- K2Al(SO4)F3 (space group Pbcn), at 300 K: r²SCAN a-axis lattice thermal conductivity 0.68 W/(m K), b-direction phonon thermal conductivity k$_{ph}$ 0.71 W/(m K), κ$_{lat}$ (c axis) 2.0 W/(m K)
- intermetallic RhIr$_{2}$Pt$_{2}$ (space group C2/m): r²SCAN imaginary dielectric function ε$_{2}$ (interband only) at 0.5 eV 294, imaginary dielectric function ε$_{2}$ (interband only) at 0.75 eV 118, imaginary dielectric function ε$_{2}$ (interband only) at 1 eV 68, imaginary dielectric function ε$_{2}$ (interband only) at 1.25 eV 51, imaginary dielectric function ε$_{2}$ (interband only) at 1.5 eV 41, imaginary dielectric function ε$_{2}$ (interband only) at 2 eV 31
- yttrium manganese iron oxide (Y$_{2}$MnFeO$_{6}$) (space group P2$_{1}$/c): HSE06 calculated band gap 2.2 eV
- La5Au2Si2 (space group Cmce): r²SCAN electron occupation of the 3p subshell per silicon atom 2.9, band center ε_3p − E$_{F}$ of occupied Si states -1.98 eV
- copper cadmium oxide (Cu$_{2}$CdO$_{4}$) (space group I4$_{1}$/amd): r²SCAN mean Bader effective charge Q$_{B}$ of Cu 1.32 e, mean Bader effective charge Q$_{B}$ of Cd 1.33 e, mean Bader effective charge Q$_{B}$ of O -0.99 e
- KAlO2 (space group Pna21): HSE06 calculated minimum direct energy gap 5.594 eV
- MgTe (space group Fm-3m): r²SCAN shear modulus μ 34 GPa, Young modulus 83 GPa
- Rb$_{2}$HOBr (space group P2$_{1}$/m), uniaxial strain ∥ [001]: +0.5%: HSE06 calculated minimum direct energy gap 4.991 eV
- silver cadmium indium sulfide (AgCd$_{2}$InS$_{4}$) (space group I$\bar{4}$2m), biaxially strained by -4.5% in the (001) plane: r²SCAN lowest optical-branch frequency at the BZ center (negative for an imaginary mode) 36.93 cm-1
- amorphous yttrium zirconium oxide (Zr/(Y+Zr) = 0.5): r2SCAN+rVV10 (remark: a learned potential made the glass) Cahill–Pohl κ$_{min}$ at 300 K 1.0 W/(m K), Cahill-Pohl minimum thermal conductivity at high temperature 1.2 W/(m K), longitudinal sound velocity 5.89 km s⁻¹, transverse sound velocity v$_{t}$ 3.02 km s⁻¹
- niobium vanadium antimonide (Nb$_{5}$VSb$_{2}$) (space group P$\bar{4}$m2): r²SCAN mean Bader effective charge Q$_{B}$ of Nb 0.36 e, mean Bader effective charge Q$_{B}$ of V 0.52 e, mean Bader effective charge Q$_{B}$ of Sb -1.16 e
- manganese cobalt germanide (Mn$_{2}$CoGe) (space group Imm2): r²SCAN 1D u$_{rms}$(Mn) at 298 K 0.081 Å, 1D u$_{rms}$(Co) at 298 K 0.084 Å, 1D u$_{rms}$(Ge) at 298 K 0.082 Å